r2SCAN+rVV10 shifted to the HSE06 gap run on AtFHg in No. 2 finished: refractive index at 589 nm for light polarized along b = 1.99, refractive index (589 nm, 12° from c) = 2.53, index of refraction at 20° to the a-axis for a wavelength of 589 nm = 3.12
r2SCAN+rVV10 shifted to the HSE06 gap run on Sr2PbCl6 in P42/mnm finished: refractive index at 589 nm (E ⊥ c) = 1.75, refractive index nc at 589 nm = 1.80